compound  space group  system  theory  binding energy (positive if they attract) (Zn_Ga(0) + H_i(+1) → Zn_Ga–H_i(+1)) [eV]  binding energy (positive if they attract) (Zn_Ga(-1) + H_i(+1) → Zn_Ga–H_i(0)) [eV]
IGZO  P2/m, monoclinic  H at an interstitial site neighboring a Zn-on-Ga antisite, chemically ordered alloy  hybrid DFT (HSE06)  0.12  0.61